alluaudite-like Na<sub>3</sub>In<sub>2</sub>P<sub>3</sub>O<sub>12</sub>
functional: DFT-r2SCAN
cell volume: 960.0 Å³
number of formula units Z: 4

ZrGeSb in P4/nmm
functional: r2SCAN+rVV10
cell volume: 125.8 Å³
number of formula units Z: 2

RbBrF in I4/mmm, tetragonal
functional: AM05
cell volume: 327.6 Å³
number of atoms in the cell: 12

Cs<sub>3</sub>AsSe<sub>3</sub> in P2<sub>1</sub>3, cubic
functional: r2SCAN+rVV10
cell volume (Z = 4): 1149 Å³

VScSr<sub>2</sub>O<sub>6</sub> in R32, rhombohedral
functional: DFT-r2SCAN
cell volume (hexagonal axes): 740.4 Å³
number of atoms in the cell: 60

rutile-type chromium dioxide
functional: DFT-r2SCAN
cell volume (Z = 2): 56.46 Å³

SnLa<sub>2</sub>Se<sub>5</sub> in Pbam, orthorhombic
functional: r2SCAN+rVV10
cell volume (Z = 2): 408.3 Å³

ZrHgAs2 in P-4m2
functional: DFT-r2SCAN
cell volume (4 atoms): 113.8 Å³